[DFT (PBEsol)] aluminium oxide (space group P63/mmc): unit cell volume = 91.04 Å³, number of atoms in the cell = 10
[DFT (PBE)] SiGe (space group R3m): volume of the unit cell (hexagonal axes) = 657.6 Å³, number of atoms in the cell = 30